DFT results

Q: What does rev-vdW-DF2 give for SnO2 (P6222)?
A: The conventional cell volume (Z = 3) is 206.9 Å³ and the volume per atom is 22.99 Å³.